DFT-PBE gives Ga₂Fe in Fddd a mass density of 7.94 g cm⁻³, a decomposition energy (negative if stable) of 120 meV/atom and a cohesive energy of 3.48 eV/atom.

DFT-PBEsol gives Mo₂Ta in P-3m1 an average volume per atom of 16.0 Å3/atom.

phonons alone in r2SCAN, at 300 K predicts that VNbB₄ in P6/mmm has a r2SCAN electron mean free path at room temperature of 7.3 nm.

DFT-PBE predicts that TiCr₂O₆ in C2/c has a max. atomic moment of 1.70 μ_B, a saturation magnetization of 0.47 T, an absolute value of the spin polarization at EF of 100 % and a lowest energy among non-FM spin configurations, referenced to FM of 13 meV per magnetic atom.